Computed values

## Na3TlLa3YSe8 (R-3m, no. 166)
r2SCAN results
conventional cell volume (hexagonal axes): 1388 Å³
number of formula units Z: 3

## ScNb3O6 (P63/mcm, no. 193)
r2SCAN results
conventional cell volume: 237.2 Å³
number of atoms in the cell: 20
volume per atom: 11.86 Å³

## Ba2SnTiO6 (Fm-3m)
SevenNet-l3i5+D3(BJ) (machine-learned potential) results
cell volume: 545.1 Å³
number of formula units Z: 4
volume per atom: 13.63 Å³

## Na2ZrI6 (Fd-3m, no. 227)
PBE results
unit-cell volume: 5789 Å³
number of atoms in the cell: 72